Calculated properties

At the hybrid DFT (HSE06) level, a (101) slab of zircon-type yttrium arsenate (I41/amd, No. 141) (top layer Y, then 2 O, from the bulk band edges) shows a surface electron affinity of 0.76 eV.

At the DFT (r2SCAN) level, Ti4SiC2 (Cmcm, No. 63) shows a net moment of 0.00 μB per atom.

At the r2SCAN+rVV10 level, Cs2RbMgCl5 (Immm) shows a mean electron mass of 0.48 electron masses.

According to r2SCAN+rVV10, BaY2Hf4Se12 (P-31m, No. 162) (element: Se) has an energy of a vacancy of Se in a face of 4.17 eV.

According to r2SCAN+rVV10, HfGeBr6 (C2/m, No. 12) has a calculated band gap of 2.56 eV.

According to DFT (r2SCAN), ZrGa2 (Cmmm, No. 65) has a phonon-limited resistivity at 300 K along the best direction of 16.70 μΩ cm, a ratio of the highest to the lowest resistivity by direction of 1.77, a phonon-limited resistivity at 77 K by Ziman's formula in r2SCAN of 3.17 μΩ cm, a rise of the phonon-limited resistivity with temperature at 300 K in r2SCAN of 0.362 % per K, a Drude lifetime of the electrons at 300 K in r2SCAN of 13.6 fs and a plasma energy in r2SCAN of 4.20 eV.

At the r2SCAN+U level, Ba3Sn2MoO9 (C2/m, No. 12) shows a vibrational free energy (50 K) of 54 meV/atom, a vibrational free energy (100 K) of 52 meV/atom, a vibrational free energy (200 K) of 40 meV/atom, a vibrational free energy (298 K) of 20 meV/atom, a vibrational free energy (600 K) of -81 meV/atom and a vibrational free energy (1000 K) of -272 meV/atom.

According to DFT (r2SCAN), TaRh3Ga2 (P4/mmm) has an absorption of a small sphere in water (400 to 700 nm) of 14 μm²/μm³ and an absorption of a small sphere in water (700 to 1350 nm) of 5.2 μm²/μm³.

According to r2SCAN+rVV10, ordered inverse spinel zinc orthostannate (P4122, No. 91) has an energy of formation of -1.79 eV per atom.

At the r2SCAN shifted to the HSE06 gap level, SrCdTc2O8 (I-4, No. 82) shows a calculated onset above band gap of 0.25 eV, an onset of direct absorption at 10 per μm of 1.65 eV, a direct absorption at 589 nm of 10 per μm and an efficiency of an ideal solar cell 0.5 μm thick by direct absorption of 23.3 %.

According to DFT (r2SCAN), TaVPt2Al2 (P-4m2) (remark: without LO-TO splitting) has a top optical phonon of 345 cm⁻¹.

According to hybrid DFT (HSE06), O substituting for N (next to 6 Ti) in HfTi2N3 (P4/nmm) (1 in 24) (remark: doubtful: it includes the strain energy of another functional's geometry) has a substitution energy of -1.65 eV.

At the PET-MAD-S 1.6 (machine-learned potential) level, CsCuF6 (R-3, No. 148) shows a shear modulus (Hill average) of 4.11 GPa, a Young's modulus (Hill average) of 11.03 GPa, an elastic constant C11 of 26.16 GPa, an elastic constant C12 of 7.19 GPa, an elastic constant C13 of 3.17 GPa and an elastic constant C33 of 25.26 GPa.

At the r2SCAN+rVV10 with HSE06 band edges level, cubic AlP (110)/tetragonal CuInS2 (110) (remark: this method missed its lab check) shows a conduction offset (film less substrate) of 0.65 eV.

At the r2SCAN+rVV10 level, ReP2H8Br6 (Fm-3m, No. 225) shows a nearest neighbours (P–H) of 1.40 Å and a nearest neighbours (Re–Br) of 2.52 Å.

According to hybrid DFT (HSE06), Ni6(P3O10)(P2O7)2 (P21/m, No. 11) has a sizes of the largest moments within atomic spheres (Ni) of 1.82 μB and a sizes of the largest moments within atomic spheres (O) of 0.16 μB.